We ran r2SCAN on Lu3Si5 on Si(110), with segregated Li and found that its interfacial energy σ is 0.60 J/m2.
When CrGaBiO6 [P42nm, no. 102] is calculated with r2SCAN, the cell volume per atom is 10.9 Å³/atom.
When HfSc2LiO2N2 [Pmmm, no. 47] is calculated with r2SCAN, for the best-conducting or the mean polarisation, the lowest plasmon energy for the most conductive or the average polarisation is 2.21 eV.
When AmRbO2 [P63/mmc, no. 194] is calculated with r2SCAN, the Am magnetic moment is 5.47 μ_B and the O magnetic moment is -0.06 μ_B.
We ran r2SCAN on TlPuV2O8 [C2/m] and found that its formation energy is -2.47 eV/atom.
We ran r2SCAN+rVV10 with HSE06 band edges on Na2S5(110) on top of InGaAs2(112) [zincblende (110)] and found that its valence band step from InGaAs2 to Na2S5 is -1.37 eV and its conduction band step from InGaAs2 to Na2S5 is 0.85 eV.
When Zr3C [R-3m, no. 166] is calculated with r2SCAN, the electron–phonon mass-enhancement parameter λ is 0.67, the share of the total EPC constant due to the three lowest-frequency phonon branches is 73 %, the Tc is 3.2 K, the superconducting critical temperature Tc (anisotropic calculation) is 5.3 K, the superconducting transition temperature from the McMillan formula is 3.5 K and the superconducting transition temperature from the Allen–Dynes formula is 3.7 K.
When cubic double perovskite FeCoLa2O6 is calculated with r2SCAN+U, the mean Bader atomic volume of lanthanum is 17.3 Å³, the mean Bader atomic volume of cobalt is 6.7 Å³, the mean Bader atomic volume of iron is 6.7 Å³ and the mean Bader atomic volume of oxygen is 11.0 Å³.
We ran r2SCAN with HSE06 band edges on a phosphorus atom occupying a selenium lattice site in pyrite-type MgSe2 (in the growth limit that most favours this defect) and found that its energy of defect formation with the Fermi level at the gap centre is 2.08 eV.
We ran r2SCAN+rVV10 on the zirconium trisulphide (101) surface [P21/m, no. 11] (S-terminated, with ZrS, S and S beneath) and found that its surface relaxation Δz of the outer S atoms (relative to the slab center, outward positive) is -0.08 angstrom.
We ran r2SCAN on Mo4W5Ta4 [C2/m, no. 12] and found that its ωp is 5.96 eV, its root-mean-square Fermi velocity is 7.13 ×10⁵ m/s, its interconnect figure of merit ρλ is 10.6 ×10⁻¹⁶ Ω m², its ħω_p,min is 5.58 eV, its largest principal plasma frequency is 6.32 eV and its best-axis ρλ is 9.52 ×10⁻¹⁶ Ω m².
When baddeleyite-type niobium(V) oxynitride is calculated with HSE06, the net spin moment is 0.00 Bohr magnetons per atom.
We ran r2SCAN on the (10-10) surface plane of strontium fluorapatite (S-FAP) (SrO2-terminated, with Sr2O beneath and, on the other side, Sr-terminated, with O beneath) and found that its surface energy averaged over both terminations is 1.05 J/m2, its position of filled surface states above the valence band edge is 1.01 eV, its energy of the lowest unoccupied surface state below the CBM is 0.89 eV and its azimuthally averaged mean surface stress (tensile > 0) is -0.2 N/m.
When CeKI4 [C2/m, no. 12] is calculated with r2SCAN+rVV10, the stacking period per layer in the parent crystal is 6.82 angstrom and the shortest interatomic distance between layers is 4.19 angstrom.
We ran r2SCAN+rVV10 on Dy5Bi3 [Pnma] (remark: 4f levels left out) and found that its calculated Eg (with SOC) is 0.00 eV.
We ran r2SCAN+rVV10 on C16H20N2O6 [P-1, no. 2] and found that its mean Bader effective charge QB of C is 0.31 e, its mean Bader effective charge QB of H is 0.14 e, its mean Bader effective charge QB of O is -1.06 e and its mean Bader effective charge QB of N is -0.75 e.
We ran r2SCAN with HSE06 band edges on an aluminum interstitial in monoclinic Y4Al2O9 (in the growth limit that most favours this defect) (remark: further charges may be stable) and found that its formation energy at the VBM for charge state +3 is -11.00 eV, its formation energy at the VBM for charge state +1 is -1.64 eV, its formation energy at the VBM for charge state 0 is 3.85 eV, its formation energy at the VBM for charge state -1 is 9.48 eV, its formation energy at the VBM for charge state -2 is 15.21 eV and its formation energy at the VBM for charge state -3 is 20.75 eV.
We ran r2SCAN+U on perovskite rubidium manganese trifluoride and found that its cell volume per atom is 15.3 Å³/atom.
We ran r2SCAN on Ba2Ho(BO3)2Cl [P21/m] and found that its O 2p orbital occupancy per atom is 5.0, its occupied O 2p band center relative to the valence band maximum is -2.40 eV, its Cl 3p orbital occupancy per atom is 5.8 and its occupied Cl 3p band center relative to the valence band maximum is -2.13 eV.
When Bi26InMg32 [P-31m, no. 162] is calculated with r2SCAN+rVV10, the calculated energy band gap is 0.00 eV.
We ran HSE06 on BiBa4PO [I4mm, no. 107] and found that its electronic contribution to the dielectric constant is 7.68, its refractive index is 2.77, its birefringence magnitude is 0.087, its R (below Eg) is 0.221 and its optical polarizability is 39.9 Å³ per formula unit.
We ran r2SCAN on Ir9CoFe2 [P4/mmm, no. 123] and found that its resistivity × MFP, worst axis is 11.7 ×10⁻¹⁶ Ω m².
We ran r2SCAN on BaK4Ge3O9 [C2, no. 5] and found that its electron effective mass along the b axis is 0.48 mₑ and its electron mass transverse to that direction is 0.46 mₑ.
We ran HSE06 on SnCd4GeO8 [C2/m, no. 12] and found that its lowest optical-branch frequency at the BZ center (negative for an imaginary mode) is 65.58 1/cm.